First-principles data

According to PET-OMat-S (machine-learned potential), Ba1 Ge2 Mn1 (I4/mmm) has a conventional cell volume of 393.8 Å³, a number of formula units Z of 4 and a volume per atom of 24.61 Å³.

According to r2SCAN, lithium carbonate (C2/m) has a cell volume (Z = 4) of 211.4 Å³ and a volume per atom of 8.809 Å³.

At the PET-MAD-S 1.6+D3(BJ) (machine-learned potential) level, Mo1 Se4 W1 (P$\bar{6}$m2) shows a volume of the conventional unit cell of 124.6 Å³ and a number of atoms in the cell of 6.

At the r2SCAN level, Au2 Ca1 Si1 Zn1 (P4/nmm) shows a unit cell volume (10 atoms) of 194.1 Å³.

At the r2SCAN level, CaGaAlS4 (I-4) shows a volume of the conventional unit cell (14 atoms) of 323.7 Å³ and a volume per atom of 23.12 Å³.

At the r2SCAN level, Rh3 Sn2 Tl1 (P6/mmm) shows a conventional cell volume (6 atoms) of 118.7 Å³.

At the r2SCAN+rVV10 level, hexagonal InGaO3 (P63/mmc) shows a conventional cell volume (10 atoms) of 114.2 Å³.

According to r2SCAN, Mn2 O8 Ti3 (C2/m) (remark: not the ground state) has a unit cell volume of 292.3 Å³ and a number of formula units Z of 2.

According to PBEsol, Hf1 O6 Pb2 Zr1 (Fm$\bar{3}$m) has a cell volume V of 563.6 Å³ and a number of atoms in the cell of 40.

According to r2SCAN+rVV10, α-quartz silica (P3$_2$21) has a unit cell volume of 110.3 Å³ and a number of formula units Z of 3.

At the HSE12s level, Mo3 N4 W1 (P$\bar{3}$m1) shows a unit cell volume (8 atoms) of 77.77 Å³ and a volume per atom of 9.722 Å³.

According to EAM (force field), Co1 Cu6 (C2/m) has a cell volume of 164.2 Å³, a number of formula units Z of 2 and a volume per atom of 11.73 Å³.

According to PET-OMat-S (machine-learned potential), Ga3AlNSb3 (Pmm2) has a unit-cell volume of 191.1 Å³ and a number of formula units Z of 1.

At the r2SCAN+rVV10 level, Sb1 Se3 Sn1 (R3m) shows a unit cell volume (hexagonal axes) of 395.7 Å³ and a number of atoms in the cell of 15.

At the PET-MAD-S 1.6+D3(BJ) (machine-learned potential) level, C$_6$H$_5$FN$_2$ (P$\bar{1}$) shows a volume of the unit cell of 281.1 Å³ and a number of formula units Z of 2.

According to HSE06, Ba1 H1 P1 Zn1 (P3m1) has a cell volume (4 atoms) of 78.04 Å³.

According to PBEsol, Na1 Se2 Tm1 (R$\bar{3}$m) has a unit-cell volume (hexagonal axes, 12 atoms) of 295.6 Å³.

At the HSE06 level, LiNbWO6 (R3) shows a volume of the conventional unit cell (hexagonal axes, Z = 3) of 318.1 Å³.

According to r2SCAN, Ba5 O6 Y1 (C2/m) has a unit cell volume (24 atoms) of 469.7 Å³ and a volume per atom of 19.57 Å³.

At the PET-OMat-S+D3(BJ) (machine-learned potential) level, Al2 Ga2 N7 Sc3 (R3m) shows a volume of the unit cell (hexagonal axes, Z = 3) of 415.3 Å³.

According to r2SCAN, Cu4 Lu1 Rh1 (F$\bar{4}$3m) has a unit cell volume (Z = 4) of 329.5 Å³.

According to PBE, Mo3Al5 (P4/mmm) has a unit cell volume (Z = 1) of 122.6 Å³.

At the vdW-DF2 level, lithium thiogallate (I$\bar{4}$2d) shows a conventional cell volume of 347.8 Å³ and a number of formula units Z of 4.

At the SevenNet-l3i5 (machine-learned potential) level, Cd1 K2 S4 Sn1 (C2) shows a conventional cell volume (Z = 2) of 479.1 Å³.